RbLa₄InTe₄ in P2/m, no. 10 by r2SCAN+rVV10 -> volume of the unit cell 735.0 Å³, number of formula units Z 2, volume per atom 36.75 Å³
fluorite-type cobalt disilicide by LAK -> volume of the conventional unit cell 152.6 Å³, number of atoms in the cell 12
In₃Ga₃S₂Se₄ in Cm, no. 8 by PBE+D3(BJ) -> volume of the conventional unit cell (Z = 2) 617.9 Å³
HTaO₃ in R-3, no. 148 by PBE -> cell volume (hexagonal axes, Z = 6) 370.8 Å³